DFT results

According to G0W0 from PBEsol, AlB2-type hafnium diboride [P6/mmm] (start: PBEsol) (remark: a lower bound) has an inelastic lifetime τ of 2 eV holes from PBEsol-based G0W0 of 32.9 fs and a hole inelastic mean free path at 2 eV (G0W0 on top of PBEsol) of 23.5 nm.